Calculated properties

PBE0 gives Cd4Zn2Se5Te (P3m1) a unit cell volume (Z = 1) of 334.7 Å³ and a volume per atom of 27.89 Å³.